Computed values

We ran r²SCAN with HSE06 band edges on Ca on Hf's site in HfO2 in Pca21 (remark: further charges may be stable) and found that its 0–0 transition energy for electron capture starting from charge state -1 is 4.98 eV, its lattice reorganization energy λ (e⁻ capture, initial q = -1) is 1.15 eV, its average vibrational quantum for electron capture by a centre of charge -1 is 52 meV, its lower-bound estimate of the Huang–Rhys parameter S for electron trapping in charge state -1 is 22.0, its classical barrier for nonradiative electron capture in the -1 charge state is 3.17 eV and its E_em (radiative e⁻ capture, initial charge -1) is 3.83 eV.

When yttrium chromite in Pnma is calculated with r²SCAN+U, the volume is 10.9 Å³/atom.